{"compound": "AgAs₂In₃S₂", "space_group": "#115", "method": "optPBE-vdW", "unit cell volume (Z = 1) [Å³]": 222.4, "volume per atom [Å³]": 27.80}
{"compound": "BaSrMg2In6", "space_group": "C222", "method": "PBEsol", "unit cell volume [Å³]": 557.8, "number of formula units Z": 2}
{"compound": "CdHgSe2", "space_group": "R3m", "method": "r2SCAN", "unit cell volume (hexagonal axes, 12 atoms) [Å³]": 351.5, "volume per atom [Å³]": 29.29}
{"compound": "Cd₂Cu₄EuIn₂", "space_group": "#194", "method": "PBE+U", "unit cell volume [Å³]": 376.0, "number of formula units Z": 2}
{"compound": "Nb₂Se₃Ta", "space_group": "#155", "method": "r2SCAN", "unit cell volume (hexagonal axes) [Å³]": 319.4, "number of atoms in the cell": 18}
{"compound": "Cs₂LiNaS₂", "space_group": "#12", "method": "PBEsol", "unit cell volume [Å³]": 387.2, "number of formula units Z": 2}
{"compound": "La2Ag4MgCd", "space_group": "P4/mmm", "method": "PET-MAD-S 1.6 (machine-learned potential)", "unit cell volume [Å³]": 186.5, "number of atoms in the cell": 8}
{"compound": "LaFeRuO6", "space_group": "P21/m", "method": "r2SCAN+U", "unit cell volume [Å³]": 229.7, "number of formula units Z": 2}
{"compound": "MoRu", "space_group": "C2", "method": "r2SCAN", "unit cell volume (Z = 6) [Å³]": 175.7}
{"compound": "ordered GaP₀.₂As₀.₈", "space_group": "#160", "method": "PBE", "unit cell volume (hexagonal axes) [Å³]": 693.4, "number of atoms in the cell": 30}
{"compound": "BaSe₃", "space_group": "#113", "method": "AM05", "unit cell volume (8 atoms) [Å³]": 220.5}
{"compound": "AlGa₆In₅O₁₈", "space_group": "#1", "method": "r2SCAN", "unit cell volume (Z = 1) [Å³]": 458.2}
{"compound": "Be₄HgS₃Se₂", "space_group": "#44", "method": "PET-MAD-S 1.6 (machine-learned potential)", "unit cell volume (Z = 2) [Å³]": 350.4, "volume per atom [Å³]": 17.52}
{"compound": "S₂Se₄Ta₂W", "space_group": "#156", "method": "vdW-DF2", "unit cell volume [Å³]": 214.7, "number of atoms in the cell": 9}
{"compound": "Au4NCl", "space_group": "I-4m2", "method": "PET-OMAD-S (machine-learned potential)", "unit cell volume [Å³]": 212.3, "number of atoms in the cell": 12}
{"compound": "Rb2CrCl4", "space_group": "I4/mmm", "method": "r2SCAN+U+rVV10", "unit cell volume (14 atoms) [Å³]": 395.6}
{"compound": "Al₂NbV₂", "space_group": "#12", "method": "r2SCAN", "unit cell volume (10 atoms) [Å³]": 152.3, "volume per atom [Å³]": 15.23}
{"compound": "ordered Ge₀.₇₅Si₀.₂₅", "space_group": "#156", "method": "PET-OMat-S (machine-learned potential)", "unit cell volume [Å³]": 183.2, "number of atoms in the cell": 8}
{"compound": "Al₂CuNi", "space_group": "#123", "method": "PBEsol", "unit cell volume (Z = 1) [Å³]": 49.30}
{"compound": "KPd3O6", "space_group": "C2221", "method": "PBE", "unit cell volume (Z = 4) [Å³]": 791.6, "volume per atom [Å³]": 19.79}
{"compound": "gamma-Y2Si2O7", "space_group": "P21/c", "method": "PBE", "unit cell volume (22 atoms) [Å³]": 290.3, "volume per atom [Å³]": 13.20}
{"compound": "AsMn₃Ni₃P₂", "space_group": "#174", "method": "PBEsol", "unit cell volume (Z = 1) [Å³]": 102.7}
{"compound": "Li₂NiS₄V", "space_group": "#12", "method": "PBEsol", "unit cell volume [Å³]": 235.1, "number of formula units Z": 2, "volume per atom [Å³]": 14.69}
{"compound": "InN₂Y", "space_group": "#166", "method": "RPBE", "unit cell volume (hexagonal axes, Z = 3) [Å³]": 168.7}